Computed values

Calculations on rhombohedral AlInO3 [#167] with SevenNet-l3i5 (machine-learned potential) yield a unit cell volume (hexagonal axes, 30 atoms) of 307.8 Å³ and a volume per atom of 10.26 Å³.
Calculations on monoclinic ordered Ga0.5Al0.25In0.25Te0.25Se0.25S0.5 [#8] with PET-OMat-S+D3(BJ) (machine-learned potential) yield a unit cell volume of 812.6 Å³ and a number of atoms in the cell of 32.
With BLYP, we obtain for Cd2SiO4 [Fd-3m] a unit cell volume of 709.2 Å³ and a number of formula units Z of 8.
With rMS-RPBEl, we obtain for rhombohedral NiSbSn [#166] a unit cell volume (hexagonal axes, 18 atoms) of 373.3 Å³.
With r2SCAN+D4, we obtain for Fe2P-type dinickel phosphide a unit cell volume (9 atoms) of 97.02 Å³.
Calculations on Rh5Cu [P4/mmm] with PBEsol yield a unit cell volume of 79.21 Å³ and a number of formula units Z of 1.
Calculations on TlHgSbTe3 [Cmcm] with r2SCAN+rVV10 yield a unit cell volume (24 atoms) of 764.4 Å³.
With r2SCAN, we obtain for monoclinic Cs3GaGe2O7 [#15] a unit cell volume of 1037 Å³ and a number of formula units Z of 4.
Calculations on rhombohedral aluminum carbide [#166] with CHGNet 0.3.0 (machine-learned potential) yield a unit cell volume (hexagonal axes) of 244.8 Å³ and a number of atoms in the cell of 21.
Calculations on trigonal CdHg5SSe5 [#156] with r2SCAN yield a unit cell volume of 347.9 Å³ and a number of formula units Z of 1.
With PBEsol, we obtain for orthorhombic BeCd2SSe2 [#44] a unit cell volume of 274.5 Å³ and a number of formula units Z of 2.
Calculations on tetragonal Ni2Pb2Sr [#139] with HSE06 yield a unit cell volume (10 atoms) of 232.7 Å³.